Calculated properties

- monoclinic molybdenum bromide (MoBr₄) (No. 12): HSE06 hybrid DFT (remark: another spin order may be lower) magnetic moment 1.0 μB per formula unit
- Rb3TlF6 (I4/mmm): r2SCAN meta-GGA magnetic moment 0.00 μB per formula unit
- rhombohedral zirconium chromium nitride (Zr₄CrN₅) (No. 166): r2SCAN meta-GGA (remark: another spin order may be lower) magnetic moment 2.29 μB per formula unit
- Na2CaHfTe4 (P2/m): r2SCAN meta-GGA magnetic moment 0.00 μB per formula unit